A (100)-oriented surface of Ba2InO3F in P4/nmm (top layer Ba2InO3F, then Ba2InO3F, from the bulk band edges) was studied in hybrid DFT (HSE06), where its surface ionization potential equals 4.3 eV. A (100)-oriented surface of TiSiNbGe3 in C2 (8.6 Å slab) was studied in DFT (PBEsol), where its surface energy γ equals 1.7 J m-2. Within r2SCAN+SOC, valence-band holes in CuAu-ordered Ga2AsP in P-4m2 is found to have a (S²σ/τ)_max at T = 300 K subject to abs(S) ≥ 100 μV/K of 8.4 ×10¹⁰ W/(m K² s) and a (S²σ/τ)_max at T = 600 K subject to abs(S) ≥ 100 μV/K of 35 ×10¹⁰ W/(m K² s). ScCo2NiB in P4/mmm was studied in DFT (r2SCAN), where its DOS(E_F) equals 0.13 per eV per atom. Within DFT (r2SCAN), Ca3Ni4Si4N3 in I4/mmm is found to have a product of resistivity and electron mean free path along the least favourable axis of 83.2 ×10⁻¹⁶ Ω m². A substitutional carbon impurity at the oxygen site in a-O0.4545Hf0.1818Si0.1818N0.1818 (site-averaged) was studied in hybrid DFT (HSE06) (remark: this method missed its lab check in oxides; a learned potential made the glass), where its E_t − E_V, vertical transition +2 → +1 equals 3.17 eV, its vertical trap depth below the conduction band edge for q = +2 → +1 equals 1.21 eV, its E_t − E_V, vertical transition +1 → +2 equals 0.60 eV, its vertical trap depth below the conduction band edge for q = +1 → +2 equals 3.79 eV, its E_t − E_V, vertical transition +1 → 0 equals 3.58 eV and its vertical trap depth below the conduction band edge for q = +1 → 0 equals 0.80 eV. NaVO2F2 in P21 was studied in DFT (r2SCAN) (remark: signs depend on the cell's orientation), where its second-order non-linear optical coefficient d22 equals -37.1 pm/V, its second-order non-linear optical coefficient d23 equals 0.97 pm/V, its second-order non-linear optical coefficient d16 equals -0.91 pm/V and its second-order non-linear optical coefficient d14 equals 0.36 pm/V. NaAgMgSnS4 in I-4 was studied in DFT (PBEsol), where its m_e* equals 0.24 m_e. Experimentally, BaMgSi (P4/nmm) has a density of 3.81 g/cm³ (anti-PbFCl type, directly measured density). BaMgSi in P4/nmm was studied in DFT (r2SCAN), where its density equals 3.71 g cm⁻³, its ΔE vs. competing phases equals -98 meV per atom, its cohesive energy equals 3.28 eV atom⁻¹ and its total DOS at the Fermi energy equals 0.08 per eV per atom. Pnma NdScO3(100) grown on Fd-3m Si(110) was studied in r2SCAN+rVV10, where its work of separation W_sep equals 1.98 J m-2, its smallest cross-interface atomic separation equals 1.71 angstrom and its interface dipole Δ equals -1.69 eV. A hydrogen interstitial defect in BeSi3As2 in Cmc21 was studied in r2SCAN, against HSE06's band edges, where its donor transition level below the conduction band minimum equals 0.83 eV, its acceptor level position above E_v equals 0.46 eV, its depth ΔE of the deepest defect level from the closer of E_c and E_v equals 0.46 eV and its formation energy of interstitial H⁺ with the Fermi level at the valence band maximum equals 1.55 eV. TaNS in R-3m was studied in r2SCAN+rVV10, where its elastic stiffness constant C11 equals 234 GPa, its elastic stiffness constant C12 equals 84.4 GPa, its elastic stiffness constant C13 equals 20.9 GPa, its elastic stiffness constant C33 equals 55.7 GPa, its elastic stiffness constant C44 equals 10.8 GPa and its elastic stiffness constant C14 equals 2.8 GPa. Within hybrid DFT (HSE06), Rb2Pd3S4 in Fddd is found to have a calculated E_g^dir of 2.42 eV and a calculated energy gap including spin-orbit interaction of 2.29 eV. Within DFT (r2SCAN), SrSeO4 in I41/a is found to have a lowest Γ-point phonon frequency excluding acoustic modes (imaginary reported as negative) of 105.2 cm^-1, a direction-averaged optical dielectric constant of 2.957, an orientationally averaged refractive index in the long-wavelength limit of 1.720 and a refractive index difference n_e − n_o of -0.014. Within DFT (r2SCAN), TaCoNi2 in P4/mmm is found to have an elastic stiffness constant C11 of 371 GPa, an elastic stiffness constant C12 of 208 GPa, an elastic stiffness constant C13 of 181 GPa, an elastic stiffness constant C33 of 389 GPa, an elastic stiffness constant C44 of 149 GPa and an elastic stiffness constant C66 of 162 GPa. KNaCl2 in R-3m was studied in hybrid DFT (HSE06), where its calculated band gap equals 6.5 eV. Cr2Co3Ni3 in Pmmm was studied in DFT (r2SCAN), where its intraband plasma frequency equals 3.77 eV, its rms Fermi velocity ⟨v_F²⟩^(1/2) equals 2.72 ×10⁵ m/s, its resistivity–mean free path product (ρλ) equals 11.4 ×10⁻¹⁶ Ω m², its plasma frequency along the direction where it is lowest equals 3.48 eV, its largest principal plasma frequency equals 4.02 eV and its figure of merit ρλ along the optimal transport axis equals 9.53 ×10⁻¹⁶ Ω m². Within DFT (r2SCAN), CaRh2Ga in P63/mmc is found to have a shortest Rh–Ga distance of 2.49 angstrom, a shortest Ca–Rh distance of 3.08 angstrom and a shortest Ca–Ga distance of 3.19 angstrom. Within DFT (PBEsol), PdCd in P4/mmm is found to have a ρλ figure of merit for basal-plane transport of 14.66 10⁻¹⁶ Ω m² and a (ρλ)_c of 8.188 10⁻¹⁶ Ω m². Within DFT (r2SCAN), LaHfIr2Al in I-4m2 is found to have an occupation n_5d per La atom of 2.1, a DOS-weighted average of E − E_F over occupied La 5d states of -2.79 eV, an occupation n_4f per La atom of 0.2, a DOS-weighted average of E − E_F over occupied La 4f states of -2.23 eV, an occupation n_5d per Hf atom of 2.9 and a DOS-weighted average of E − E_F over occupied Hf 5d states of -2.94 eV. Np2AsH2Se in P-3m1 was studied in DFT (r2SCAN), where its product of resistivity and electron mean free path along the least favourable axis equals 56.1 ×10⁻¹⁶ Ω m² and its spin polarization of the current equals 100 %. Sc2NiAuC in P4/mmm was studied in DFT (r2SCAN), where its ΔE_f equals -0.6 eV atom⁻¹. Within DFT (r2SCAN), BiInO2 in R-3m (remark: metallic, and in good metals electrons carry most of the heat) is found to have a Pugh ratio (K/G) of 2.96, a longitudinal sound velocity of 4.53 km/s, a shear wave velocity of 2.19 km/s, a v_m of 2.46 km/s, a Debye characteristic temperature of 286 K and a glass limit of κ_lat of 0.76 W/mK. Within r2SCAN+rVV10, Bi3Te2Se2 in C2/m is found to have an elastic stiffness constant C11 of 52.0 GPa, an elastic stiffness constant C12 of 37.8 GPa, an elastic stiffness constant C13 of 23.4 GPa, an elastic stiffness constant C22 of 51.8 GPa, an elastic stiffness constant C23 of 24.9 GPa and an elastic stiffness constant C33 of 40.7 GPa.